Simulation summary

- rhombohedral CHf$_{2}$N (R$\bar{3}$m, No. 166): r2SCAN ρλ figure of merit along the worst transport axis 11.1 ×10⁻¹⁶ Ω m²
- tetragonal Co$_{2}$La$_{3}$N$_{3}$Si$_{2}$ (I4/mmm, No. 139): r2SCAN ρλ figure of merit along the worst transport axis 63.9 ×10⁻¹⁶ Ω m²
- ScMgZn3 (Cmcm): r2SCAN ρλ figure of merit along the worst transport axis 32.3 ×10⁻¹⁶ Ω m²
- hexagonal FePZr (P$\bar{6}$2m, No. 189): r2SCAN ρλ figure of merit along the worst transport axis 68.3 ×10⁻¹⁶ Ω m²
- monoclinic La$_{4}$RhTe$_{3}$ (P2/c, No. 13): r2SCAN+rVV10 ρλ figure of merit along the worst transport axis 79.2 ×10⁻¹⁶ Ω m², degree of spin polarization of the current 6 %
- tetragonal CaPd$_{3}$ (I4/mmm, No. 139): r2SCAN ρλ figure of merit along the worst transport axis 36.4 ×10⁻¹⁶ Ω m²
- orthorhombic ordered Hf$_{0.5}$Ti$_{0.5}$Pt (Amm2, No. 38): r2SCAN ρλ figure of merit along the worst transport axis 28.3 ×10⁻¹⁶ Ω m²
- orthorhombic Ni$_{2}$P (dinickel phosphide) (Pnma, No. 62): r2SCAN ρλ figure of merit along the worst transport axis 13.9 ×10⁻¹⁶ Ω m²
- tetragonal CaMgYZn (P4mm, No. 99): r2SCAN ρλ figure of merit along the worst transport axis 16.8 ×10⁻¹⁶ Ω m², degree of spin polarization of the current -12 %
- Sr3Al (Cmcm): r2SCAN ρλ figure of merit along the worst transport axis 85.7 ×10⁻¹⁶ Ω m², degree of spin polarization of the current -25 %
- MgRhAu2 (I4/mmm): r2SCAN ρλ figure of merit along the worst transport axis 12.2 ×10⁻¹⁶ Ω m²
- tetragonal Fe$_{2}$NiW (I$\bar{4}$m2, No. 119): r2SCAN ρλ figure of merit along the worst transport axis 11.7 ×10⁻¹⁶ Ω m², degree of spin polarization of the current -13 %
- Pd3Te4 (C2/m): r2SCAN ρλ figure of merit along the worst transport axis 22.3 ×10⁻¹⁶ Ω m²
- GdCoGa2 (Cmmm): r2SCAN ρλ figure of merit along the worst transport axis 66.1 ×10⁻¹⁶ Ω m²
- monoclinic CaGeSi (C2/m, No. 12): r2SCAN ρλ figure of merit along the worst transport axis 73.2 ×10⁻¹⁶ Ω m²
- rhombohedral B$_{2}$Ca$_{2}$PdPt$_{6}$Sr (R$\bar{3}$m, No. 166): r2SCAN ρλ figure of merit along the worst transport axis 38.5 ×10⁻¹⁶ Ω m²
- orthorhombic Ru$_{6}$TiV$_{5}$ (Immm, No. 71): r2SCAN ρλ figure of merit along the worst transport axis 12.0 ×10⁻¹⁶ Ω m², degree of spin polarization of the current 1 %
- rhombohedral B$_{3}$C$_{3}$Mn$_{23}$ (R3m, No. 160): r2SCAN ρλ figure of merit along the worst transport axis 54.2 ×10⁻¹⁶ Ω m², degree of spin polarization of the current -17 %
- tetragonal In$_{3}$MoPt$_{12}$ (P4/mmm, No. 123): r2SCAN ρλ figure of merit along the worst transport axis 35.6 ×10⁻¹⁶ Ω m², degree of spin polarization of the current 13 %
- orthorhombic CoFe$_{5}$Pt$_{4}$ (Pmmm, No. 47): r2SCAN ρλ figure of merit along the worst transport axis 15.1 ×10⁻¹⁶ Ω m², degree of spin polarization of the current 57 %
- ScMg2Ru (Immm): r2SCAN ρλ figure of merit along the worst transport axis 27.2 ×10⁻¹⁶ Ω m²
- NbWMo (Fmm2): r2SCAN ρλ figure of merit along the worst transport axis 9.05 ×10⁻¹⁶ Ω m²
- tetragonal NiPt$_{3}$Zn$_{2}$ (P4/mmm, No. 123): r2SCAN ρλ figure of merit along the worst transport axis 41.6 ×10⁻¹⁶ Ω m²
- monoclinic Ag$_{3}$Ga$_{2}$In$_{2}$ (C2/m, No. 12): r2SCAN ρλ figure of merit along the worst transport axis 16.5 ×10⁻¹⁶ Ω m²